Simulation summary

compound	symmetry	functional	result
CsCl-type TmAu	-	DFT (LDA)	volume of the unit cell (2 atoms) 41.24 Å³
silver mercury ruthenium oxide (Ag₃HgRu₄O₁₂)	P1, no. 1	DFT-r2SCAN	volume of the unit cell (Z = 3) 784.2 Å³
Br1 Cl1 Hg2 Li2 O2	Pmma, no. 51	DFT-PBE	volume of the unit cell (16 atoms) 314.1 Å³
Ba₃Mg₄La intermetallic	P4/mmm, no. 123	DFT-r2SCAN	volume of the unit cell 310.4 Å³; number of formula units Z 1
Ge1 Ru4 Si3 Sr2	Amm2, no. 38	HISS	volume of the unit cell (20 atoms) 368.1 Å³
B1 O4 V1	I4₁/amd, no. 141	DFT-r2SCAN	volume of the unit cell (Z = 4) 190.8 Å³
Au₂Al intermetallic	P6₃/mmc, no. 194	DFT-r2SCAN	volume of the unit cell (6 atoms) 99.38 Å³; volume per atom 16.56 Å³
bismuth scandium ruthenium oxide (Bi₁₅Sc₁₆RuO₄₈)	R3, no. 146	DFT-r2SCAN	volume of the unit cell (hexagonal axes) 3262 Å³; number of atoms in the cell 240